Sm2Au9Al3 [C2/c]
functional: PBEsol
f → unoccupied band transition energy within Hubbard-I: 5.7 eV